Computed values

| compound | space group | case | theory | result |
|---|---|---|---|---|
| Mn2Ni9Ir | P4/mmm, No. 123 | - | r²SCAN + spin-orbit coupling | magnetocrystalline anisotropy constant 1.99 MJ/m³; magnetic anisotropy ΔE 0.15 meV per magnetic atom; magnetic hardness parameter √(K/(μ₀M_s²)) 1.22; upper limit of the energy product 336 kJ/m³; magnetic polarization J (spin only) 1.30 T |
| NbS4 | C2/c, No. 15 | at 600 K | r²SCAN+rVV10 | median phonon group velocity (heat-carrying modes, κ_max direction) 3.3 km/s; median relaxation time of heat-carrying phonons along the highest-κ direction 4.6 ps |
| Cr3PtN | P-4m2, No. 115 | - | DFT-r2SCAN | shear modulus 94.0 GPa; Young's modulus of elasticity 237 GPa; Poisson ratio 0.26; density 9.80 g/cc; incompressibility K 165 GPa; universal anisotropy index A^U 0.06 |
| Tl4BiBr7 | C2/m, No. 12 | - | r²SCAN+rVV10 | average atomic basin volume of thallium from Bader analysis 33.0 Å^3; average atomic basin volume of bismuth from Bader analysis 21.1 Å^3; average atomic basin volume of bromine from Bader analysis 37.1 Å^3 |
| DyIBr | P21/m, No. 11 | on the lattice of LaIBr | rVV10 | mean density of states in a window of roughly ±0.2 eV centred on E_F 2.267 states/eV per atom; spin polarisation of the electronic states near the Fermi level -82.42 %; max. atomic spin moment m_s 4.256 Bohr magnetons |
| BaLu2O4 | Fd-3m, No. 227 | mobile electrons | r²SCAN + spin-orbit coupling | largest ratio of power factor to scattering time at 300 K 2.6 ×10¹⁰ W/(m K² s); largest ratio of power factor to scattering time at 600 K 7.2 ×10¹⁰ W/(m K² s); largest ratio of power factor to scattering time at 900 K 13 ×10¹⁰ W/(m K² s) |
| Sr2LuFeO6 | Fm-3m, No. 225 | - | r²SCAN+U | energy separation to the next valence band of the same spin 0.00 eV |
| BaCaOsO6 | P312, No. 149 | - | DFT-r2SCAN | electron DOS effective mass 1.5 m₀; effective conduction band density of states (300 K) 4.4e+19 per cm³; gap to the next-higher conduction band 0.29 eV; m_h* 4.3 m₀; hole DOS effective mass 3.9 m₀; effective density of states at the valence band edge at 300 K 1.9e+20 per cm³ |